willemite-II Si<sub>3</sub>N<sub>4</sub> (No. 220) | SevenNet-l3i5+D3(BJ) (machine-learned potential) | conventional cell volume: 268.1 Å³ | number of formula units Z: 4
VO2(B) (C2/m) | GGA-PBE | volume of the conventional unit cell (24 atoms): 274.2 Å³ | volume per atom: 11.42 Å³
RuCo<sub>2</sub>NiRh<sub>2</sub>Al<sub>6</sub> (No. 25) | r²SCAN | volume of the unit cell (12 atoms): 148.7 Å³
tetragonal ZrAl<sub>3</sub> | GGA-PBE | unit-cell volume (Z = 4): 279.4 Å³
Pb<sub>2</sub>MnAlO<sub>2</sub>(BO<sub>3</sub>)<sub>2</sub> (No. 14) | r2SCAN+U | unit cell volume: 339.6 Å³ | number of atoms in the cell: 28
D019 WIr3 (P63/mmc) | r²SCAN | cell volume V: 115.4 Å³ | number of atoms in the cell: 8 | volume per atom: 14.43 Å³
CuGe<sub>2</sub> (No. 225) | r²SCAN | unit cell volume: 202.7 Å³ | number of atoms in the cell: 12
SrCaRh<sub>4</sub>Sn<sub>4</sub> (No. 65) | HSE12s | unit cell volume (20 atoms): 438.2 Å³
PbAs<sub>2</sub>Sb<sub>2</sub>O<sub>9</sub> (No. 139) | GGA-PBE | conventional cell volume (Z = 2): 431.2 Å³ | volume per atom: 15.40 Å³
Nb<sub>3</sub>Mo<sub>3</sub>SiGe (No. 146) | r²SCAN | volume of the conventional unit cell (hexagonal axes, 24 atoms): 377.2 Å³ | volume per atom: 15.71 Å³
Rb<sub>2</sub>H<sub>2</sub>Te (No. 15) | r2SCAN+rVV10 | cell volume: 603.4 Å³ | number of atoms in the cell: 20 | volume per atom: 30.17 Å³
BeSiN<sub>2</sub> (No. 26) | r²SCAN | conventional cell volume (16 atoms): 132.6 Å³
Mg3Pt3Ge (R-3m) | PET-MAD-S 1.6 (machine-learned potential) | unit cell volume (hexagonal axes): 358.6 Å³ | number of atoms in the cell: 21
NiCuBe<sub>2</sub> (No. 225) | r²SCAN | unit cell volume (16 atoms): 145.9 Å³
NbNi<sub>2</sub>Zn (No. 123) | GGA-PBEsol | unit-cell volume: 50.59 Å³ | number of atoms in the cell: 4 | volume per atom: 12.65 Å³
Al<sub>7</sub>P<sub>6</sub>As (No. 160) | GFN1-xTB (tight binding) | unit cell volume (hexagonal axes): 902.1 Å³ | number of atoms in the cell: 42
CsRbCoH5 (P21/m) | r²SCAN | conventional cell volume (16 atoms): 274.1 Å³
hexagonal La2O3 (P-3m1) | r2SCANh | cell volume V: 81.90 Å³ | number of atoms in the cell: 5
CSi<sub>5</sub>N<sub>8</sub> (No. 82) | GFN1-xTB (tight binding) | unit-cell volume: 265.2 Å³ | number of atoms in the cell: 28
LaInTe (P4/nmm) | HISS | unit-cell volume: 186.6 Å³ | number of formula units Z: 2
pyrolusite (MnO<sub>2</sub>) | MACE-MPA-0 (machine-learned potential) | unit cell volume (Z = 2): 58.69 Å³ | volume per atom: 9.781 Å³
Fe<sub>6</sub>GaSi (No. 187) | GGA-PBEsol | unit cell volume: 89.51 Å³ | number of formula units Z: 1
Mg<sub>2</sub>Te<sub>3</sub>O<sub>8</sub> (No. 15) | r²SCAN | volume of the unit cell (52 atoms): 759.7 Å³
ZrAuZn<sub>2</sub> (No. 216) | PET-OMat-S (machine-learned potential) | unit-cell volume (16 atoms): 277.9 Å³ | volume per atom: 17.37 Å³